Computed values

compound; symmetry; method; volume of the conventional unit cell (Z = 2) [Å³]
Ti3C2N; P4/nmm; r2SCAN; 118.9